Calculated properties

Crystal & Space group & System & Method & Remark & Result \\
\hline
Ag2CdGeO4 & I-4 & electrons & HSE06 with spin–orbit coupling & - & S (900 K, doping 1e+18 cm⁻³) -441 μV/K; S (900 K, doping 1e+19 cm⁻³) -278 μV/K; S (900 K, doping 1e+20 cm⁻³) -112 μV/K \\
NbNaS$_2$ & No. 194 & p-type carriers & r2SCAN with spin–orbit coupling & The undoped crystal's own electrons and holes change the coefficient by 10 μV/K or more up to 10¹⁹ per cm³ at 900 K, and the second set's often at heavier doping and lower temperature too. Those values hang on the gap, and on giving electrons and holes the same relaxation time. r2SCAN usually makes a gap too narrow. HSE06 gives these bands a gap of 1.12 eV & S (900 K, doping 1e+19 cm⁻³) 376 μV/K; S (900 K, doping 1e+20 cm⁻³) 213 μV/K; S (900 K, doping 1e+21 cm⁻³) 119 μV/K \\
HgMg$_2$S$_3$ & No. 43 & p-type carriers & HSE06 with spin–orbit coupling & - & S (900 K, doping 1e+18 cm⁻³) 753 μV/K; S (900 K, doping 1e+19 cm⁻³) 554 μV/K; S (900 K, doping 1e+20 cm⁻³) 357 μV/K; S (900 K, doping 1e+21 cm⁻³) 166 μV/K \\
MoN$_2$ & No. 194 & n-type carriers & r2SCAN with spin–orbit coupling & The undoped crystal's own electrons and holes change the coefficient by 10 μV/K or more up to 10¹⁸ per cm³ at 900 K, and the second set's often at heavier doping and lower temperature too. Those values hang on the gap, and on giving electrons and holes the same relaxation time. r2SCAN usually makes a gap too narrow. HSE06 gives these bands a gap of 1.50 eV & S (900 K, doping 1e+18 cm⁻³) -680 μV/K; S (900 K, doping 1e+19 cm⁻³) -629 μV/K; S (900 K, doping 1e+20 cm⁻³) -433 μV/K; S (900 K, doping 1e+21 cm⁻³) -240 μV/K \\
AgBiSeS & P63mc & holes & r2SCAN with spin–orbit coupling & The undoped crystal's own electrons and holes change the coefficient by 10 μV/K or more up to 10¹⁹ per cm³ at 600 K and up to 10²⁰ at 900 K, and the second set's often at heavier doping and lower temperature too. Those values, of which some even have their sign reversed, hang on the gap, and on giving electrons and holes the same relaxation time. r2SCAN usually makes a gap too narrow. HSE06 gives these bands a gap of 0.85 eV & S (900 K, doping 1e+18 cm⁻³) -185 μV/K; S (900 K, doping 1e+19 cm⁻³) 117 μV/K; S (900 K, doping 1e+20 cm⁻³) 410 μV/K; S (900 K, doping 1e+21 cm⁻³) 225 μV/K \\